Calculated properties

compound; symmetry; system; functional; remark; result; measured
cubic VN; -; -; HSE06+D3; -; Θ_D 933 K; Debye temperature = 420 K (B1, calorimetric, computed per mole of metal atoms, not per mole of all atoms, low-temperature specific heat)
ZrRuAs; P-62m, No. 189; -; r²SCAN; -; "EFG tensor eigenvalue V_zz for Zr -4.09 ×10²¹ V/m²; (V_xx − V_yy)/V_zz at the Zr site 0.43; abs(C_Q) for Zr 17.4 MHz; position of the highest-frequency peak in the zirconium NQR spectrum 5.05 MHz; EFG tensor eigenvalue V_zz for Ru -4.01 ×10²¹ V/m²; (V_xx − V_yy)/V_zz at the Ru site 0.74"; -
KCoIO6; P312, No. 149; -; r²SCAN; -; ab-plane hole mass 12 m₀; -
Pt3Al; I4/mcm; -; r²SCAN; -; "reflectivity at 450 nm 64 %; reflectivity at 550 nm 60 %; reflectivity at 633 nm 55 %; reflectivity at 650 nm 54 %"; -
In8GeTe14; P222_1, No. 17; -; r2SCAN+rVV10; -; net magnetic moment μ 0.00 μB/atom; -
P-43m Cu3NbS4(110) on Fd-3m La2Hf2O7(110); -; -; r2SCAN+rVV10; -; shortest nearest-neighbor distance across the interface 1.91 angstrom; -
Lu5Tc2O12; C2/m; -; r²SCAN; -; net magnetic moment μ 0.05 μB/atom; -
RbTlIn2Br4; P2/m, No. 10; -; r2SCAN+rVV10; -; "n(Rb 4p) per atom summed over filled states 6.0; Rb 4p-band center vs. VBM (occupied states) -10.52 eV; n(Tl 6s) per atom summed over filled states 1.9; Tl 6s-band center vs. VBM (occupied states) -4.48 eV; n(Tl 6p) per atom summed over filled states 0.8; n(In 5s) per atom summed over filled states 1.9"; -
LaMoNAs; P4/nmm, No. 129; -; BEEF-vdW; -; formation energy -0.64 eV atom⁻¹; -
Cs2MgU2S6; C2/m, No. 12; -; r2SCAN+rVV10; -; mean energy of the filled sulfur 3p states measured from the Fermi level -3.18 eV; -
LaSH; P-6m2, No. 187; -; HSE; -; calculated E_g 2.88 eV; -
Ba2Au2Sn (0 1 0) surface; Immm, No. 71; 9.6 Å thick film; r²SCAN; -; WF 3.26 eV; -
WFePt6; C2/m, No. 12; -; r²SCAN; -; "avg. Bader charge (W) 1.45 e; avg. Bader charge (Fe) 1.00 e; avg. Bader charge (Pt) -0.41 e"; -
C12H6N4O2S; P-1, No. 2; -; r2SCAN+rVV10 shifted to the HSE06 gap; -; "calculated energy difference ΔE (absorption onset minus band gap) 0.08 eV; E_onset (direct absorption, α = 10/μm) 3.41 eV; absorption coefficient at 589 nm from direct transitions 0.00 per μm; photovoltaic efficiency limit of a 0.5 μm film from direct optical transitions 13.0 %"; -
CuZn16Sn15Sb16As16; P1, No. 1; -; r2SCAN+rVV10; -; "shear elastic modulus 24 GPa; E-modulus 64 GPa"; -
Hf0.66Si0.29Al0.05O1.975 glass; -; -; r2SCAN with HSE06's shift; a learned potential made the glass; "calculated Tauc optical gap 5.766 eV; optical constant n at 633 nm 1.918"; -